Calculated properties

r²SCAN gives Dy3Ni2IrZn3 (P-62m) a cell volume V (9 atoms) of 162.1 Å³.
r²SCAN predicts that AlSe (Immm) has a unit cell volume of 80.55 Å³, a number of formula units Z of 2 and a volume per atom of 20.14 Å³.
r²SCAN gives InGa2Al2B3P8 (P2) a cell volume of 277.9 Å³ and a number of atoms in the cell of 16.
HSE06 predicts that Y2Cr2In (Cmmm) has a unit cell volume (Z = 2) of 215.7 Å³.